the (10-11) gamma-Ca3(PO4)2 surface (outermost layer half a layer of Ca, subsurface Ca and O) was studied in r²SCAN, where its shift of the outer Ca atoms toward the vacuum, relative to the slab midplane equals -0.58 Å.
Within r²SCAN, HfFeSi (space group P-62m) is found to have a ħω_p of 1.99 eV, a Fermi-surface rms average of v_F of 2.51 ×10⁵ m/s, a bulk resistivity × electron mean free path of 34.1 ×10⁻¹⁶ Ω m², a ħω_p,min of 1.37 eV, a maximum Drude plasma frequency of 2.84 eV and a ρλ along the most favorable axis of 17.7 ×10⁻¹⁶ Ω m².
Within r²SCAN, CaNiSi (space group C2/m) is found to have a ρλ product along the least favorable axis of 46.7 ×10⁻¹⁶ Ω m².
Hole transport in TaS3 (space group P21/m) was studied in HSE06+SOC, where its Seebeck coefficient (1e+18 cm⁻³ doping, 300 K) equals 620 μV K⁻¹, its Seebeck coefficient (1e+19 cm⁻³ doping, 300 K) equals 422 μV K⁻¹, its Seebeck coefficient (1e+20 cm⁻³ doping, 300 K) equals 231 μV K⁻¹ and its Seebeck coefficient (1e+21 cm⁻³ doping, 300 K) equals 73 μV K⁻¹.
Within r²SCAN+rVV10, Pnma Ni2Si(001) on Pa-3 PdAs2(100), fit 2 is found to have a W_sep of 2.35 J m⁻², a minimum distance across the interface d_min of 2.24 Å and a contact potential of -0.603 eV.
Within r²SCAN, HfTiTa2B4 (space group Pmm2) is found to have a distance between nearest boron atoms of 1.85 Å, a nearest-neighbour Ti–B distance of 2.39 Å, a nearest-neighbour Ta–B distance of 2.40 Å and a nearest-neighbour Hf–B distance of 2.45 Å.
CrP2O7 (space group P21/c) was studied in HSE, where its magnitude of the largest Cr magnetic moment within atomic spheres equals 1.70 Bohr magnetons.
zincblende AlP (space group F-43m) was studied in HSE06+D3, where its E_form equals -0.68 eV/atom. Experiment gives AlP (F-43m) a formation enthalpy of -39.3 kcal/mol (298 K).
Zn4SnSe5 (space group I4/mmm) was studied in r²SCAN, where its lowest optical phonon frequency at Γ (imaginary shown as negative) equals -59.74 cm^-1.
Within r²SCAN+rVV10, AgInGeS4 (space group I-4) is found to have a bulk modulus B of 36 GPa.
Within r²SCAN, Ga3AlN4 (space group Cm) is found to have a Ga 4s orbital occupancy per atom of 0.7, an occupied Ga 4s band center relative to the valence band maximum of -7.17 eV, a Ga 4p orbital occupancy per atom of 1.0, an occupied Ga 4p band center relative to the valence band maximum of -3.25 eV, an Al 3p orbital occupancy per atom of 0.8 and an occupied Al 3p band center relative to the valence band maximum of -3.29 eV.
CaCu2Al5 (space group Immm) was studied in r²SCAN, where its shear elastic modulus equals 60.9 GPa, its Young's modulus equals 148 GPa, its lateral contraction ratio ν equals 0.22, its ρ equals 3.66 g/cc, its bulk modulus (K) equals 86.2 GPa and its universal anisotropy equals 0.06.
Within a hydrogen-like model (on r²SCAN+rVV10's band mass), a Br monovacancy (V_Br) in Be2Sn3Se3S3Br4 (space group P2/m) (remark: a hydrogen-like estimate) is found to have a DD-RSH-CAM donor transition level below the conduction band minimum of 0.13 eV and a depth of the deepest anion vacancy level from the nearest band edge (DD-RSH-CAM) of 0.13 eV.
Within r²SCAN+rVV10, ZnTe(110) [F-43m] deposited on Cu2O(110) [Pn-3m] is found to have a minimum distance across the interface d_min of 1.99 Å.
Within r²SCAN, baryte (BaSO4) is found to have a static dielectric constant ε_0 of 11.0. Measurements on it find a static permittivity of 7.7 (barite, single crystal, principal axis 3).
Within r²SCAN, Er3Pt (space group Pnma) is found to have an E_form of -0.81 eV/atom.
Rb2YScS4 (space group P2/m) was studied in MACE-MPA-0 (machine-learned potential) (remark: without LO-TO splitting), where its ω_max(Γ) equals 290 cm^-1.
Within r²SCAN, VFePd6 (space group P4/mmm) is found to have a reflectivity at 450 nm of 67 %, a reflectivity at 550 nm of 63 %, a reflectivity at 633 nm of 66 % and a reflectivity at 650 nm of 67 %.
Within HSE, BP2H5 (space group P1) is found to have a computed smallest direct gap of 4.24 eV and a computed electronic band gap E_g with SOC included of 4.04 eV.
Within r²SCAN, Ti2Se3 (space group R-3) is found to have a spontaneous magnetization of 0.092 T and a P(E_F) of 7 %.
RhNi3Al4 (space group P4/mmm) was studied in PET-OMat-S (machine-learned potential), where its E_form equals -0.74 eV/atom.
Zr2RuPtSb2 (space group I-42d) was studied in r²SCAN, where its energy offset between the first and second valence bands equals 0.00 eV.
Sc3Co6P5 (space group Pmmn) was studied in r²SCAN, where its ⟨V_Bader⟩(Sc) equals 10.1 Å3, its ⟨V_Bader⟩(Co) equals 11.4 Å3 and its ⟨V_Bader⟩(P) equals 16.1 Å3.
Within r²SCAN+rVV10, In2CrZr2Se6 (space group C2/m) is found to have a magnitude of e²qQ/h at the Cr site of 18.6 MHz, a highest nuclear quadrupole resonance frequency of chromium of 9.42 MHz, an electric field gradient V_zz at Zr of -1.62 ×10²¹ V/m², a η_Q(Zr) of 0.97, a magnitude of e²qQ/h at the Zr site of 6.90 MHz and a highest nuclear quadrupole resonance frequency of zirconium of 1.83 MHz.
Within HSE, ScCoC2 (space group Amm2) is found to have a computed E_gap of 0.00 eV.
ZnSnAsP (space group R3m) was studied in r²SCAN (remark: without LO-TO splitting), where its ω_max(Γ) equals 331 cm^-1.
NaAgMg2Br6 (space group C2/c) was studied in r²SCAN+rVV10, where its ⟨V_Bader⟩(Na) equals 9.6 Å3, its ⟨V_Bader⟩(Ag) equals 20.2 Å3, its ⟨V_Bader⟩(Mg) equals 6.6 Å3 and its ⟨V_Bader⟩(Br) equals 41.4 Å3.
TmAg2In (space group Fm-3m) was studied in r²SCAN, where its unscreened Drude plasma energy equals 5.09 eV, its lowest-energy plasmon equals 11.99 eV, its localised surface plasmon Q factor (−ε_1/ε_2) for 633 nm light equals 0.03, its solar absorptance α_s (opaque) equals 42 %, its visible transmittance T_vis at a film thickness of 10 nm equals 23 % and its mean imaginary part of the interband dielectric function from 800 to 2500 nm equals 19.
A dilute Al impurity in WMo (space group Fd-3m) was studied in r²SCAN (remark: it replaces W), where its ΔH_soln (at solute saturation) equals 0.74 eV, its change in volume on solute incorporation equals -1.6 Å³ per solute atom and its E_bind of the solute with its most strongly bound neighboring vacancy equals 0.21 eV.
MgZrCu (space group P-62m) was studied in r²SCAN, where its ratio of absorption cross-section to particle volume for a small sphere suspended in water at wavelengths of 400 to 700 nm equals 21 μm²/μm³ and its ratio of absorption cross-section to particle volume for a small sphere suspended in water at wavelengths of 700 to 1350 nm equals 4.0 μm²/μm³.
Within HSE, an In dopant on a Ga site (In_Ga) in amorphous O60Ga40 (mean across sites) (remark: this method failed its lab check; a learned potential made the glass; only 3 of 6 sites gave a value) is found to have an effective correlation energy U for charge state -1 of -1.46 eV.
GeAt2 (space group R-3m) was studied in r²SCAN+rVV10, where its average Ge Bader charge equals 0.58 e and its average At Bader charge equals -0.29 e.